cubic Laves phase HfNi2
functional: GGA-PBEsol
conventional cell volume (Z = 8): 319.1 Å³

La2YRu3Si6 [C2/m, no. 12]
functional: SG4
conventional cell volume (24 atoms): 439.1 Å³

ZrVC2 [R-3m, no. 166]
functional: AM05
conventional cell volume (hexagonal axes): 127.4 Å³
number of formula units Z: 3

Pb2TiSnO6 [P4mm, no. 99]
functional: DFT-LDA
conventional cell volume: 127.9 Å³
number of formula units Z: 1

Cs2CdSnSe4 [I-42m, no. 121]
functional: r2SCAN+rVV10
conventional cell volume (Z = 2): 524.5 Å³
volume per atom: 32.78 Å³